First-principles data

AgGaSe0.208S1.792 (I-42d, No. 122), random substitutional alloy
functional: r2SCAN
formation energy per atom: -0.6 eV/atom

Mg5Ag2Ga (Pbam, No. 55)
functional: r2SCAN
formation energy per atom: -0.1 eV/atom

Ge2Sn2S3Se (Cm)
functional: LDA
remark: doubtful: it includes the strain energy of another functional's geometry
formation energy per atom: -0.4 eV/atom

AgIn6Sn2 (C2/m, No. 12)
functional: r2SCAN
formation energy per atom: 0.1 eV/atom

Cd2Fe3Ge (R-3m)
functional: MS0
remark: doubtful: it includes the strain energy of another functional's geometry
formation energy per atom: 0.0 eV/atom

LaMg11Ni (C2/m, No. 12)
functional: r2SCAN
formation energy per atom: -0.1 eV/atom

Sc3AsSeS (P3m1, No. 156)
functional: r2SCAN+rVV10
formation energy per atom: -1.9 eV/atom

CaInSn2Te4 (P2/m)
functional: r2SCAN+rVV10
formation energy per atom: -0.7 eV/atom

rock-salt EuSe (Fm-3m)
functional: optB88-vdW
formation energy per atom: -2.1 eV/atom
observed: formation enthalpy -450.4 kJ/mol (298.15 K, derived from mean atomisation enthalpy, Knudsen effusion mass spectrometry)

Rb2CaFeF6 (I4/mmm, No. 139)
functional: r2SCAN+U
formation energy per atom: -3.3 eV/atom

Y2RuFe3 (P63/mmc)
functional: HSE06
remark: doubtful: it includes the strain energy of another functional's geometry
formation energy per atom: 0.0 eV/atom

ZnTa2N4 (Fd-3m)
functional: LDA
formation energy per atom: -1.4 eV/atom

YPSe3S (P-1, No. 2)
functional: r2SCAN+rVV10
formation energy per atom: -1.0 eV/atom

BaLa2TiO6 (C2/m, No. 12)
functional: vdW-DF2
remark: doubtful: it includes the strain energy of another functional's geometry
formation energy per atom: -3.5 eV/atom

C14H24Ag2F4O4S4 (P-1, No. 2)
functional: r2SCAN+rVV10
formation energy per atom: -0.4 eV/atom

InV2O6 (P21/m)
functional: r2SCAN
formation energy per atom: -2.4 eV/atom

NiAl2S4 (Imma, No. 74)
functional: r2SCAN
formation energy per atom: -1.0 eV/atom

BHF2 (Cmcm, No. 63)
functional: HSE06+D3
formation energy per atom: -1.9 eV/atom

Mo8Co5Ir3 (Fmm2)
functional: SevenNet-0 (machine-learned potential)
formation energy per atom: -0.1 eV/atom

Li4MnPu3Se8 (R-3m, No. 166)
functional: r2SCAN
formation energy per atom: -1.6 eV/atom

MgSiP2 (Pna21)
functional: r2SCAN
formation energy per atom: -0.5 eV/atom

ordered Al0.25In0.75Se (Cm, No. 8), P1 order with 0% unlike pairs
functional: rev-vdW-DF2
formation energy per atom: -0.5 eV/atom

In2Al4P3As3 (P3m1, No. 156)
functional: r2SCAN+D4
formation energy per atom: -0.5 eV/atom

Ti3Ni2Ir (Cmmm, No. 65)
functional: r2SCAN
formation energy per atom: -0.6 eV/atom